ZnS (space group P6_3mc, No. 186) | r2SCAN+D3(BJ)-ATM | volume of the unit cell (32 atoms) 619.3 Å³
Sc3C2I (space group P-3m1) | WC | cell volume V 99.05 Å³ | number of formula units Z 1
TaNb2HfN4 (space group Pmm2, No. 25) | TM | cell volume V 88.19 Å³ | number of atoms in the cell 8
Li2Pd3B (space group P4_332, No. 212) | vdW-DF3-opt2 | volume of the unit cell 310.6 Å³ | number of atoms in the cell 24
Cs2TiF6 (space group P-3m1, No. 164) | r2SCAN+SOC | unit-cell volume 166.1 Å³ | number of formula units Z 1 | volume per atom 18.45 Å³
HfZrRu2H6 (space group Fm-3m, No. 225) | DFT-r2SCAN | volume of the conventional unit cell 347.6 Å³ | number of formula units Z 4
As (space group R-3m, No. 166) | rVV10 | cell volume (hexagonal axes, 24 atoms) 697.8 Å³
CaAg2SnF8 (space group P2/m, No. 10) | DFT-r2SCAN | cell volume V 173.3 Å³ | number of formula units Z 1
SrBeAsH (space group P3m1, No. 156) | r2SCAN+D3(BJ) | volume of the unit cell 63.99 Å³ | number of formula units Z 1 | volume per atom 16.00 Å³
Au5Ag (space group P2/m, No. 10) | DFT-HSE06 | volume of the conventional unit cell 105.4 Å³ | number of atoms in the cell 6 | volume per atom 17.57 Å³
W2Mo4RuIr (space group Pmmm, No. 47) | PET-OMat-S (machine-learned potential) | volume of the conventional unit cell 124.4 Å³ | number of atoms in the cell 8
Al4PAs2Sb (space group Pmm2) | DFT-PBE | cell volume 194.4 Å³ | number of atoms in the cell 8 | volume per atom 24.30 Å³
Zr2MoPd (space group Fm-3m, No. 225) | PET-OMat-S (machine-learned potential) | unit cell volume (16 atoms) 296.2 Å³ | volume per atom 18.51 Å³
LiPaO3 (space group Pnma) | DFT-r2SCAN | unit cell volume 218.8 Å³ | number of formula units Z 4
Ga5Al3Sb5As3 (space group Pm, No. 6) | DFT-PBEsol | unit cell volume (16 atoms) 428.1 Å³ | volume per atom 26.76 Å³
KNiPO4 (space group Pna2_1, No. 33) | PBE+U | conventional cell volume 407.7 Å³ | number of formula units Z 4 | volume per atom 14.56 Å³
Li2RhF7 (space group P4_2/m, No. 84) | DFT-PBE | unit cell volume 332.4 Å³ | number of formula units Z 2
Cr3Al2B2 (space group Cmmm, No. 65) | PET-OMat-S (machine-learned potential) (remark: not the ground state) | cell volume V (Z = 2) 150.5 Å³
Co2AlFe (space group P4/mmm) | DFT-PBE | unit cell volume (4 atoms) 46.32 Å³
KO2 (space group C2/c) | DFT-r2SCAN | volume of the conventional unit cell 230.0 Å³ | number of formula units Z 4
BaCdPt (space group P4/nmm) | PET-OMAD-S (machine-learned potential) | unit cell volume 157.1 Å³ | number of formula units Z 2
CaPdTe (space group P-6m2, No. 187) | DFT-r2SCAN | volume of the unit cell (3 atoms) 73.56 Å³
YbHfRh2 (space group P4/mmm, No. 123) | DFT-r2SCAN | unit cell volume (Z = 1) 73.12 Å³
MoNiCu (space group P-6m2) | DFT-PBEsol | volume of the conventional unit cell (3 atoms) 36.45 Å³
CsRbTe (space group P4/nmm) | rSCAN | unit-cell volume (6 atoms) 336.6 Å³ | volume per atom 56.11 Å³
Rb2TeO3 (space group C2/m, No. 12) | DFT-HSE06 | unit cell volume 578.6 Å³ | number of atoms in the cell 24
CaMg5Cu2 (space group Immm, No. 71) | r2SCAN+rVV10 | cell volume V (Z = 2) 341.4 Å³
MnFe2Pt2Ni (space group P4/mmm, No. 123) | DFT-PBEsol (remark: not the ground state) | conventional cell volume 77.73 Å³ | number of formula units Z 1 | volume per atom 12.96 Å³
NiPtAl2 (space group P4/mmm, No. 123) | GAM | unit-cell volume (4 atoms) 54.02 Å³ | volume per atom 13.51 Å³
Mg2Zn3 (space group R-3m, No. 166) | DFT-r2SCAN | unit cell volume (hexagonal axes) 1246 Å³ | number of formula units Z 15
YCo2Si2 (space group I4/mmm, No. 139) | DFT-r2SCAN | cell volume (Z = 2) 144.3 Å³
GeSi3C3Sn (space group P3m1, No. 156) | PET-MAD-S 1.6 (machine-learned potential) | unit cell volume 223.7 Å³ | number of atoms in the cell 16